First-principles data

| Formula | Symmetry | Method | Remark | Result |
|---|---|---|---|---|
| Ga-Zr-In-Zn-O glass (cation ratio Ga:Zr:In:Zn = 35:25:23:17) | - | r2SCAN with HSE06's shift | a learned potential made the glass | refractive index at 633 nm 2.026 |
| Ru3Hf2Y | P4/mmm, tetragonal | DFT (r2SCAN) | - | reflectance dip wavelength 430 nm; R at the reflectance dip 41 % |
| F-43m GaN(110) on F-43m BP(110) | - | r2SCAN+rVV10 with HSE06 band edges | this method missed its lab check | conduction-band offset (film minus the substrate) -0.92 eV |
| ScI2 | P63mc | hybrid DFT (HSE06) | - | size of the largest magnetic moment inside any scandium atomic sphere 0.68 Bohr magnetons |